Simulation summary

Q: What does revTPSS give for hexagonal NiSb?
A: The volume of the unit cell (Z = 2) is 68.32 Å³.

Q: What does r²SCAN give for Mg₁₄GaBi [P-6m2]?
A: The volume of the unit cell (16 atoms) is 358.7 Å³.

Task: estimate the r²SCAN result for LiCaCuZn₃ [P-6m2].
Answer: volume of the unit cell (Z = 1) 100.4 Å³ and volume per atom 16.74 Å³

Task: estimate the PET-MAD-S 1.6 (machine-learned potential) result for dolomite-type BaB₂SnO₆.
Answer: volume of the unit cell (hexagonal axes) 387.5 Å³, number of formula units Z 3 and volume per atom 12.92 Å³